First-principles data

BaF2 (barium difluoride) (space group P-62m)
functional: DFT (r2SCAN)
E_hull: 24 meV/atom
atomization energy per atom: 5.42 eV/atom
crystallographic density D_x: 5.46 g/cm^3
experiment: BaF2 (Fm-3m): cohesive energy = 1533 kJ/mol (atomization energy of the solid); BaF2 (cubic, Fm-3m): density = 4.893 g/cm³ (298 K)

La4NiAl3O12 (space group I4/mmm)
functional: r²SCAN+U
E_hull: 34 meV/atom
crystallographic density D_x: 6.72 g/cm^3

TlLa2CuSe4 (space group Cmcm)
functional: r²SCAN+rVV10
E_hull: 20 meV/atom
atomization energy per atom: 4.80 eV/atom
crystallographic density D_x: 6.32 g/cm^3
formation energy with SOC: -1.560 eV/atom

Er2S3 (dierbium trisulfide) (space group P21/m)
functional: DFT (r2SCAN)
remark: 4f levels left out
E_hull: 17 meV/atom
crystallographic density D_x: 6.38 g/cm^3
experiment: Er2S3 (monoclinic, P21/m): density = 6.21 g/cm³

Ga2PoSe2 (space group I41md)
functional: r²SCAN+rVV10
E_hull: 0.0 meV/atom
atomization energy per atom: 3.33 eV/atom
crystallographic density D_x: 5.86 g/cm^3
formation energy with SOC: -0.519 eV/atom

K4As2O7 (space group C2/c)
functional: DFT (r2SCAN)
E_hull: 0.0 meV/atom
atomization energy per atom: 4.06 eV/atom
crystallographic density D_x: 2.91 g/cm^3

LiSr2PuO6 (space group P21/c)
functional: DFT (r2SCAN)
E_hull: 0.0 meV/atom
atomization energy per atom: 5.36 eV/atom
crystallographic density D_x: 6.42 g/cm^3
formation energy with SOC: -2.887 eV/atom

Ni2Fe3P6TeO24 (space group R3)
functional: r²SCAN+U
E_hull: 48 meV/atom
crystallographic density D_x: 3.74 g/cm^3
formation energy with SOC: -2.032 eV/atom

KSc(SO4)2 (space group C2/m)
functional: DFT (r2SCAN)
E_hull: 0.0 meV/atom
atomization energy per atom: 5.00 eV/atom
crystallographic density D_x: 2.58 g/cm^3
experiment: density = 2.58 g/cm³ (monoclinic, KFe(SO4)2 type, X-ray density)

Li6AtBr5 (space group C2/m)
functional: DFT (r2SCAN)
E_hull: 29 meV/atom
crystallographic density D_x: 4.04 g/cm^3
formation energy with SOC: -1.594 eV/atom

C11H18Cl2N4OPdS (space group P-1)
functional: r²SCAN+rVV10
E_hull: 250 meV/atom
atomization energy per atom: 4.36 eV/atom
crystallographic density D_x: 1.80 g/cm^3

CsTlGeTe5 (space group I4/mcm)
functional: r²SCAN+rVV10
E_hull: 0.0 meV/atom
atomization energy per atom: 2.90 eV/atom
crystallographic density D_x: 6.28 g/cm^3
formation energy with SOC: -0.416 eV/atom

MgHf2O5 (space group Cmcm)
functional: DFT (r2SCAN)
E_hull: 42 meV/atom
atomization energy per atom: 7.13 eV/atom
crystallographic density D_x: 7.23 g/cm^3
formation energy with SOC: -3.550 eV/atom

TlMnSnBr6 (space group P312)
functional: r²SCAN+U+rVV10
E_hull: 85 meV/atom
crystallographic density D_x: 4.72 g/cm^3
formation energy with SOC: -0.898 eV/atom

Fr4O5At (space group I4)
functional: r²SCAN+rVV10
E_hull: 6 meV/atom
crystallographic density D_x: 7.71 g/cm^3
formation energy with SOC: -1.132 eV/atom

YRhNpO6 (space group P-31c)
functional: r²SCAN+U
E_hull: 51 meV/atom
crystallographic density D_x: 7.29 g/cm^3